Task: estimate the PET-OMat-S (machine-learned potential) result for ScMnTiSi2 (C2/m) (remark: without LO-TO splitting).
Answer: top optical phonon 445 cm-1